Simulation summary

With PBEsol+DMFT, we obtain for Co<sub>3</sub>Ni<sub>4</sub>Pt<sub>3</sub> [P3m1, #156] a coefficient of the T-linear term in the electronic heat capacity of 123.9 mJ/(mol K²). With r2SCAN+DMFT at 600 K with a fixed double counting, we obtain for TiTa2C3 [Immm] a magnetic-ion share of the DMFT DOS at the gap edge where that share is smaller (0 if gapless or if a wide band sets the gap) of 0.00 % and an electronic heat capacity coefficient by DMFT of 4.14 mJ/(mol K²).